First-principles data

According to HSE06, In on Sn's site in SrSn2Cl6·5H2O (C2/c) has a trap level Et − Ev (+/-) of 2.22 eV and a trap depth Ec − Et (+/-) of 2.60 eV.

Measurements on SiC (3C, F-43m) find a defect level above the valence band of 250 meV (for Al, acceptor, Si site). Measurements on SiC (β, F-43m) find a defect level above the valence band of 200 meV (for Al, acceptor). According to HSE06, Al on Si's site in 3C-SiC (F-43m) (remark: Al_Si(0) may not be converged) has a trap level Et − Ev (0/-) of 0.24 eV and a trap depth Ec − Et (0/-) of 1.99 eV.

According to r2SCAN with HSE06 band edges, substitutional vanadium on the U site in Cs2UO2(P2O7) (Pmmn, no. 59) has a trap level Et − Ev (+/0) of 1.39 eV, a trap depth Ec − Et (+/0) of 2.96 eV, a trap level Et − Ev (0/-) of 1.46 eV and a trap depth Ec − Et (0/-) of 2.89 eV.

According to HSE06, the Sr–Sr complex (SrZr–SrZr) in monoclinic ZrO2 (P21/c, no. 14) (remark: the host may rearrange around Sr_Zr–Sr_Zr(0); the host may rearrange around Sr_Zr–Sr_Zr(-2)) has a trap level Et − Ev (0/2-) of 1.46 eV and a trap depth Ec − Et (0/2-) of 3.75 eV.